{"compound": "Mn2SrCaO6", "space_group": "P4/mmm", "method": "DFT-LDA", "remark": "not the ground state", "volume of the unit cell [Å³]": 102.9, "number of formula units Z": 1}
{"compound": "Be3Ni4Ge", "space_group": "P4/mmm", "method": "r2SCAN meta-GGA", "unit cell volume (Z = 1) [Å³]": 76.96, "volume per atom [Å³]": 9.620}
{"compound": "Rb2CuMgF6", "space_group": "Pmmm", "method": "r2SCAN+U", "cell volume V [Å³]": 135.2, "number of formula units Z": 1}
{"compound": "Al3CuO6", "space_group": "P21/c", "method": "r2SCAN meta-GGA", "unit-cell volume [Å³]": 697.6, "number of formula units Z": 8}
{"compound": "TaNb3Co8", "space_group": "Imm2", "method": "MACE-MPA-0 (machine-learned potential)", "unit cell volume [Å³]": 616.0, "number of formula units Z": 4}
{"compound": "Be2ZnS3", "space_group": "Imm2", "method": "r2SCAN meta-GGA", "unit cell volume (12 atoms) [Å³]": 191.9}
{"compound": "SnGa8Zn15Ag8S32", "space_group": "I-4", "method": "r2SCANh", "volume of the unit cell [Å³]": 2671, "number of formula units Z": 2}
{"compound": "W2Se3Te", "space_group": "P3m1", "method": "PBE+D3(BJ)", "unit cell volume [Å³]": 125.3, "number of atoms in the cell": 6}
{"compound": "ZnNO2F3", "space_group": "P63/m", "method": "r2SCAN+rVV10", "unit-cell volume [Å³]": 173.2, "number of atoms in the cell": 14}
{"compound": "Rb2UZrO6", "space_group": "P4mm", "method": "r2SCAN meta-GGA", "cell volume (Z = 1) [Å³]": 152.0}
{"compound": "CeCa6Te8", "space_group": "Fm-3m", "method": "r2SCAN+rVV10", "unit cell volume [Å³]": 2029, "number of atoms in the cell": 60}
{"compound": "Cu4Cd", "space_group": "I4/m", "method": "HSE06 hybrid DFT", "cell volume V (Z = 2) [Å³]": 136.8}
{"compound": "Sr2InAu3Ge4", "space_group": "P-4m2", "method": "PET-OMAD-S (machine-learned potential)", "volume of the conventional unit cell [Å³]": 215.9, "number of atoms in the cell": 10}
{"compound": "LaCo2As2", "space_group": "I4/mmm", "method": "DFT-LDA", "conventional cell volume [Å³]": 162.8, "number of formula units Z": 2}
{"compound": "Sn2CdZnO6", "space_group": "R3", "method": "DFT (PBE)", "cell volume V (hexagonal axes) [Å³]": 387.8, "number of formula units Z": 3}
{"compound": "AcGeN", "space_group": "P21/c", "method": "r2SCAN+rVV10", "cell volume (12 atoms) [Å³]": 257.8}
{"compound": "NiPtBa2S6", "space_group": "Fm-3m", "method": "PET-MAD-S 1.6 (machine-learned potential)", "unit cell volume (Z = 4) [Å³]": 853.8}
{"compound": "antiperovskite SnCa3O", "space_group": "Pm-3m", "method": "DFT (PBEsol)", "cell volume [Å³]": 109.2, "number of formula units Z": 1}
{"compound": "Bi3Fe2NiS8", "space_group": "R3m", "method": "DFT (PBE)", "remark": "doubtful", "unit cell volume (hexagonal axes, 42 atoms) [Å³]": 934.7}
{"compound": "Zn", "space_group": "R-3m", "method": "PBE+D3", "volume of the conventional unit cell (hexagonal axes, 3 atoms) [Å³]": 44.76}
{"compound": "Cu4Rh2Cs2P5", "space_group": "I4/mmm", "method": "r2SCAN meta-GGA", "cell volume [Å³]": 524.9, "number of formula units Z": 2}
{"compound": "SrCaZr3O8", "space_group": "Cm", "method": "HSE06 hybrid DFT", "conventional cell volume [Å³]": 384.6, "number of formula units Z": 2, "volume per atom [Å³]": 14.79}
{"compound": "Ti4Te5", "space_group": "C2/c", "method": "r2SCAN+rVV10", "unit-cell volume (36 atoms) [Å³]": 890.3}
{"compound": "rock salt GaN", "space_group": "Fm-3m", "method": "LAK", "cell volume V (Z = 4) [Å³]": 76.84}
{"compound": "InNi4La2As3", "space_group": "P-4m2", "method": "r2SCAN meta-GGA", "volume of the conventional unit cell (10 atoms) [Å³]": 176.8, "volume per atom [Å³]": 17.68}
{"compound": "HfY3O", "space_group": "Pm-3m", "method": "OFR2", "volume of the unit cell (5 atoms) [Å³]": 109.5}
{"compound": "Ga7P2As5", "space_group": "R3m", "method": "r2SCAN+D3(BJ)-ATM", "cell volume V (hexagonal axes) [Å³]": 914.2, "number of formula units Z": 3}
{"compound": "SiO2", "space_group": "Cc", "method": "DFT (PBEsol)", "unit-cell volume (Z = 8) [Å³]": 372.2}
{"compound": "LiAs3O8", "space_group": "C2/m", "method": "r2SCAN meta-GGA", "unit cell volume (24 atoms) [Å³]": 276.5, "volume per atom [Å³]": 11.52}
{"compound": "BaOsN", "space_group": "P4/mmm", "method": "r2SCAN+D3", "volume of the conventional unit cell (Z = 1) [Å³]": 64.44, "volume per atom [Å³]": 21.48}
{"compound": "Sc2RhNi", "space_group": "P4/mmm", "method": "MACE-MPA-0 (machine-learned potential)", "conventional cell volume (Z = 1) [Å³]": 65.56, "volume per atom [Å³]": 16.39}
{"compound": "CuLaAg2", "space_group": "F-43m", "method": "MACE-MPA-0 (machine-learned potential)", "cell volume [Å³]": 350.8, "number of atoms in the cell": 16}